Simulation summary

compound  symmetry  case  theory  result
SrTiNiP₂  I-4m2  -  r²SCAN  lightness in the CIE L*a*b* color space 71; a* value -4; CIE b* 6; CIE 1976 a,b chroma 7
A15 Nb₃Ir  -  T/K = 600  r²SCAN  50% thermal conductivity accumulation frequency 102 1/cm; 90% thermal conductivity accumulation frequency 205 1/cm
orthorhombic silver indium sulfide  -  -  r2SCAN with HSE06 band edges  p-type pinning level above the valence band edge 0.17 eV; n-type pinning energy below the conduction band minimum -0.16 eV
KGaPbS₄  I-4  -  SevenNet-l3i5 (machine-learned potential)  mean atomic volume 32 Å^3/atom